crystal  symmetry  functional  remark  result
In2ZnZr  P4/mmm  optB88-vdW  -  volume of the conventional unit cell 81.60 Å³; number of formula units Z 1
chalcopyrite magnesium silicon nitride  -  r²SCAN+D4  -  volume of the unit cell (16 atoms) 167.3 Å³
In3Rb  I-4m2  r2SCAN  -  volume of the unit cell 841.5 Å³; number of atoms in the cell 24; volume per atom 35.06 Å³
VFe3Se4  P-4  r2SCAN  -  unit cell volume (Z = 1) 174.8 Å³
NbAl  P21/m  LDA  -  cell volume 64.22 Å³; number of atoms in the cell 4
Ni8As2P  C2/m  r²SCAN+rVV10  -  unit-cell volume 247.5 Å³; number of atoms in the cell 22
HfPtTe4  P2/m  PBE+D3(BJ)  -  cell volume 162.3 Å³; number of formula units Z 1
PtGe15Te8Se8  P1  r²SCANh  -  unit-cell volume (32 atoms) 825.0 Å³
ordered In0.5Ga0.5S0.5Te0.5  Fmmm  PBEsol  doubtful: the k-mesh, or the interpolation on it, may be too coarse  unit-cell volume 808.9 Å³; number of atoms in the cell 32; volume per atom 25.28 Å³
V2NbC2  R-3m  r2SCAN  -  cell volume V (hexagonal axes, 15 atoms) 167.0 Å³; volume per atom 11.13 Å³
YSc2Ge  P42/n  r2SCAN  -  unit cell volume (Z = 8) 761.6 Å³
σ-AlTa2  -  SevenNet-0 (machine-learned potential)  -  cell volume V (Z = 10) 517.5 Å³
ordered Ba0.5Sr0.5SbAs  Pm  PBEsol  -  unit cell volume (6 atoms) 176.9 Å³; volume per atom 29.49 Å³
Cr3CNCl2  R3m  r²SCAN+rVV10  -  volume of the unit cell (hexagonal axes, Z = 3) 270.9 Å³; volume per atom 12.90 Å³
Sn3CaBa2O9  P-3m1  PBEsol  -  cell volume 204.9 Å³; number of atoms in the cell 15
Ba7Cl2F12  P-6  r2SCAN  -  cell volume V (21 atoms) 408.2 Å³
Ir5Nb  Cmmm  r2SCAN  -  volume of the conventional unit cell 175.9 Å³; number of atoms in the cell 12
Rh10ZnCd  I4/mmm  r²SCAN+D3(BJ)-ATM  -  unit cell volume 336.7 Å³; number of formula units Z 2
LaAsO4  I41/amd  r2SCAN  -  unit cell volume 359.8 Å³; number of atoms in the cell 24
AlInCdGeP4  Pc  HSE06  -  unit cell volume (16 atoms) 363.2 Å³; volume per atom 22.70 Å³
rubidium hexachlorozirconate  I4/m  r²SCAN50  -  volume of the unit cell 525.2 Å³; number of atoms in the cell 18; volume per atom 29.18 Å³
Li2RbBrCl2  Immm  vdW-DF-cx  -  unit cell volume (Z = 2) 298.1 Å³
Pt2CaB2C  I4/mmm  PET-OMat-S (machine-learned potential)  -  unit-cell volume 156.7 Å³; number of formula units Z 2
Nb4Hf3N7  C2/m  r2SCAN  -  unit cell volume 314.8 Å³; number of formula units Z 2